{"formula": "CaBe₂N₂", "sg": "I4/mcm, no. 140", "case": "neutral Be vacancy, beryllium-rich environment", "xc": "DFT-r2SCAN", "energy of formation [eV]": 5.31}
{"formula": "VW₃CN₃", "sg": "P3m1, no. 156", "case": "neutral W vacancy (site 1 of 3), vs. pure elements, 32 atoms/cell", "xc": "SOGGA", "remark": "doubtful: it includes the strain energy of another functional's geometry", "energy of formation [eV]": 2.94}
{"formula": "Sr2GeO4", "sg": "P21/c", "case": "neutral O vacancy, site 4e at 0.28 0.52 0.06, O-rich", "xc": "DFT-r2SCAN", "energy of formation [eV]": 3.92}
{"formula": "FeIn2S4", "sg": "I-42m", "case": "neutral S interstitial, 35-atom cell, from the pure elements", "xc": "PET-OMat-S (machine-learned potential)", "energy of formation [eV]": 1.40}
{"formula": "La₅Ru₂", "sg": "C2/c, no. 15", "case": "neutral Ru vacancy, ruthenium-rich environment", "xc": "DFT-r2SCAN", "energy of formation [eV]": 1.27}
{"formula": "GaAlSb₂", "sg": "P4̄m2, no. 115", "case": "neutral Sb vacancy, antimony-rich environment", "xc": "r²SCAN+rVV10", "energy of formation [eV]": 3.66}
{"formula": "Ba₃Al₂N₄", "sg": "Pnna, no. 52", "case": "neutral N vacancy, 8e site (0.04, 0.1, 0.67), under N-rich conditions", "xc": "DFT-r2SCAN", "energy of formation [eV]": 3.41}
{"formula": "LaRh₂Si₂", "sg": "I4/mmm, no. 139", "case": "neutral Si vacancy, silicon-rich environment", "xc": "DFT-r2SCAN", "energy of formation [eV]": 2.80}
{"formula": "orthorhombic SRO", "case": "neutral O vacancy, 8d site (0.22, 0.53, 0.72), O-rich conditions", "xc": "DFT-r2SCAN", "energy of formation [eV]": 3.99}
{"formula": "EuHgSn", "sg": "P6₃mc, no. 186", "case": "neutral Eu vacancy, europium-rich environment", "xc": "DFT-r2SCAN", "energy of formation [eV]": 2.23}
{"formula": "Nb₃Mo₁₃", "sg": "Amm2, no. 38", "case": "neutral Mo vacancy (site 5 of 7), supercell size: 32 atoms, chemical potential limit: Mo-rich", "xc": "DFT-HSE06", "remark": "doubtful: it includes the strain energy of another functional's geometry", "energy of formation [eV]": 3.91}
{"formula": "Pd₂Al", "sg": "Pnma, no. 62", "case": "neutral Al vacancy, aluminum-rich environment", "xc": "DFT-r2SCAN", "energy of formation [eV]": 2.97}
{"formula": "ZrV₂Ga₄", "sg": "I4/mmm, no. 139", "case": "neutral Ga vacancy, gallium-rich environment", "xc": "DFT-r2SCAN", "energy of formation [eV]": 2.24}
{"formula": "Sc₈Se₃S₄", "sg": "C2/m, no. 12", "case": "neutral Sc vacancy (next to 3 S and 2 Se), vs. pure elements, 30 atoms/cell", "xc": "PET-OMAD-S (machine-learned potential)", "energy of formation [eV]": 1.60}
{"formula": "Cd₄Hg₂S₅Te", "sg": "C222, no. 21", "case": "neutral S on the Hg site, vs. pure elements, 24 atoms/cell", "xc": "PET-OMat-S+D3(BJ) (machine-learned potential)", "energy of formation [eV]": 1.82}
{"formula": "Sc3In2Al3N8", "sg": "P3m1", "case": "neutral In vacancy (site 2 of 2), 48-atom cell, from the pure elements", "xc": "DFT-r2SCAN", "energy of formation [eV]": 6.26}
{"formula": "La₄AgAl", "sg": "P4/mmm, no. 123", "case": "neutral La vacancy (next to 1 Ag, 4 Al and 9 La), vs. pure elements, 24 atoms/cell", "xc": "DFT-r2SCAN", "energy of formation [eV]": 0.57}
{"formula": "Cd2Zn2TeSe3", "sg": "C2", "case": "neutral Se vacancy, site 2b at 0 0.74 0.5, Se-rich", "xc": "r²SCAN+rVV10", "energy of formation [eV]": 3.12}
{"formula": "LiBaP", "sg": "P6₃/mmc, no. 194", "case": "neutral Li vacancy, vs. pure elements, 24 atoms/cell", "xc": "DFT-HSE06", "remark": "doubtful: it includes the strain energy of another functional's geometry", "energy of formation [eV]": 2.08}
{"formula": "fluorite-type AuGa₂", "case": "neutral Ga vacancy, gallium-rich environment", "xc": "DFT-r2SCAN", "energy of formation [eV]": 0.91}
{"formula": "WMo3S4Se4", "sg": "P-6m2", "case": "neutral Mo vacancy (next to 3 S and 3 Se), 36-atom cell, from the pure elements", "xc": "TM", "remark": "doubtful: it includes the strain energy of another functional's geometry", "energy of formation [eV]": 5.97}
{"formula": "CaAsP2", "sg": "P-1", "case": "neutral P vacancy (3-fold site), 32-atom cell, from the pure elements", "xc": "DFT (LDA)", "remark": "doubtful: it includes the strain energy of another functional's geometry", "energy of formation [eV]": 1.91}
{"formula": "In₇P₅Sb₂", "sg": "R3m, no. 160", "case": "neutral In vacancy (site 2 of 7), vs. pure elements, 42 atoms/cell", "xc": "DFT-r2SCAN", "remark": "doubtful", "energy of formation [eV]": 4.17}
{"formula": "La₂YScO₆", "sg": "Pm, no. 6", "case": "neutral O vacancy (site 3 of 6), vs. pure elements, 30 atoms/cell", "xc": "DFT-r2SCAN", "energy of formation [eV]": 6.51}